DFT results

r2SCAN meta-GGA run on C3Ca3N3Rh (space group P6_3/m) finished: shear modulus of elasticity = 25.1 GPa, elastic modulus (E) = 67.2 GPa, Poisson's ratio ν = 0.34, density ρ = 3.11 g/cm3, bulk modulus under hydrostatic loading = 70.4 GPa, universal elastic anisotropy index = 0.90
r2SCAN+rVV10 run on GeKSe4Sm (space group P2_1) finished: shear modulus of elasticity = 15.0 GPa, elastic modulus (E) = 37.8 GPa, Poisson's ratio ν = 0.25, density ρ = 4.81 g/cm3, bulk modulus under hydrostatic loading = 24.7 GPa, universal elastic anisotropy index = 0.84 [expt.: GeKSe4Sm (monoclinic): density = 4.76 g/cm³ (X-ray density)]
r2SCAN meta-GGA run on Co2B (space group I4/mcm) finished: shear modulus of elasticity = 133 GPa, elastic modulus (E) = 344 GPa
r2SCAN meta-GGA run on Cu2MnTi3S8 (space group R-3m) finished: shear modulus of elasticity = 37.7 GPa, elastic modulus (E) = 99.2 GPa, Poisson's ratio ν = 0.32, density ρ = 3.86 g/cm3, bulk modulus under hydrostatic loading = 89.8 GPa, universal elastic anisotropy index = 0.39
r2SCAN meta-GGA run on Al2Pd8Te (space group C2/m) finished: shear modulus of elasticity = 33.9 GPa, elastic modulus (E) = 93.8 GPa, Poisson's ratio ν = 0.38, density ρ = 9.93 g/cm3, bulk modulus under hydrostatic loading = 123 GPa, universal elastic anisotropy index = 1.9
r2SCAN+U+rVV10 run on RaFe2O3(OH)2·9H2O (space group P-1) finished: shear modulus of elasticity = 10 GPa, elastic modulus (E) = 27 GPa
r2SCAN meta-GGA run on Ga2MoO10Se2 (space group Pnma) finished: shear modulus of elasticity = 29.3 GPa, elastic modulus (E) = 72.4 GPa, Poisson's ratio ν = 0.23, density ρ = 4.60 g/cm3, bulk modulus under hydrostatic loading = 42.9 GPa, universal elastic anisotropy index = 1.1
r2SCAN+rVV10 run on AuF6Ge (space group P-1) finished: shear modulus of elasticity = 14.1 GPa, elastic modulus (E) = 37.2 GPa, Poisson's ratio ν = 0.32, density ρ = 6.20 g/cm3, bulk modulus under hydrostatic loading = 30.3 GPa, universal elastic anisotropy index = 14
r2SCAN meta-GGA run on C2UV (space group Pnma) finished: shear modulus of elasticity = 140 GPa, elastic modulus (E) = 353 GPa, Poisson's ratio ν = 0.26, density ρ = 10.9 g/cm3, bulk modulus under hydrostatic loading = 243 GPa, universal elastic anisotropy index = 0.28
r2SCAN+rVV10 run on InS3Sc (space group P2_1/m) finished: shear modulus of elasticity = 14.4 GPa, elastic modulus (E) = 37.6 GPa, Poisson's ratio ν = 0.30, density ρ = 3.47 g/cm3, bulk modulus under hydrostatic loading = 28.1 GPa, universal elastic anisotropy index = 3.8
r2SCAN meta-GGA run on CaHfLuN3 (space group P3_112) finished: shear modulus of elasticity = 140 GPa, elastic modulus (E) = 333 GPa
r2SCAN meta-GGA run on Li8O9Ta2 (space group P-1) finished: shear modulus of elasticity = 73.4 GPa, elastic modulus (E) = 180 GPa, Poisson's ratio ν = 0.22, density ρ = 5.18 g/cm3, bulk modulus under hydrostatic loading = 108 GPa, universal elastic anisotropy index = 0.26
r2SCAN meta-GGA run on RhS2SeY4 (space group P2/m) finished: shear modulus of elasticity = 41.3 GPa, elastic modulus (E) = 105 GPa, Poisson's ratio ν = 0.28, density ρ = 5.50 g/cm3, bulk modulus under hydrostatic loading = 78.9 GPa, universal elastic anisotropy index = 0.66
r2SCAN meta-GGA run on Ag5Mg2Sn (space group Pbam) finished: shear modulus of elasticity = 24 GPa, elastic modulus (E) = 65 GPa
DFT (PBEsol) run on Ta3Os (space group P4/mmm) finished: shear modulus of elasticity = 113 GPa, elastic modulus (E) = 295 GPa
r2SCAN meta-GGA run on Y3CuAl3Ge2 (space group P-62m) finished: shear modulus of elasticity = 56.4 GPa, elastic modulus (E) = 140 GPa, Poisson's ratio ν = 0.24, density ρ = 5.23 g/cm3, bulk modulus under hydrostatic loading = 88.5 GPa, universal elastic anisotropy index = 0.62
r2SCAN meta-GGA run on V2Si (space group Pnma) finished: shear modulus of elasticity = 116 GPa, elastic modulus (E) = 272 GPa
r2SCAN+rVV10 run on Ag2Te2Se (space group P-1) finished: shear modulus of elasticity = 13.4 GPa, elastic modulus (E) = 35.5 GPa, Poisson's ratio ν = 0.33, density ρ = 7.05 g/cm3, bulk modulus under hydrostatic loading = 30.7 GPa, universal elastic anisotropy index = 2.0
r2SCAN meta-GGA run on CaMnCuC (space group P4/nmm) finished: shear modulus of elasticity = 40.5 GPa, elastic modulus (E) = 105 GPa, Poisson's ratio ν = 0.30, density ρ = 4.79 g/cm3, bulk modulus under hydrostatic loading = 87.0 GPa, universal elastic anisotropy index = 4.2
r2SCAN meta-GGA run on Al2C2Sr (space group P-3m1) finished: shear modulus of elasticity = 108 GPa, elastic modulus (E) = 250 GPa, Poisson's ratio ν = 0.16, density ρ = 3.89 g/cm3, bulk modulus under hydrostatic loading = 122 GPa, universal elastic anisotropy index = 0.03
r2SCAN meta-GGA run on NiScZn2 (space group Cmcm) finished: shear modulus of elasticity = 32.0 GPa, elastic modulus (E) = 87.3 GPa, Poisson's ratio ν = 0.37, density ρ = 6.46 g/cm3, bulk modulus under hydrostatic loading = 108 GPa, universal elastic anisotropy index = 3.4
r2SCAN+rVV10 run on GdIrGe (space group Pnma) finished: shear modulus of elasticity = 63 GPa, elastic modulus (E) = 166 GPa
r2SCAN meta-GGA run on GeTa3S6 (space group P63/mcm) finished: shear modulus of elasticity = 53.0 GPa, elastic modulus (E) = 128 GPa, Poisson's ratio ν = 0.21, density ρ = 6.81 g/cm3, bulk modulus under hydrostatic loading = 69.9 GPa, universal elastic anisotropy index = 0.75
r2SCAN meta-GGA run on Fe4InRh5 (space group P4/mmm) finished: shear modulus of elasticity = 85.5 GPa, elastic modulus (E) = 224 GPa, Poisson's ratio ν = 0.31, density ρ = 10.1 g/cm3, bulk modulus under hydrostatic loading = 199 GPa, universal elastic anisotropy index = 0.40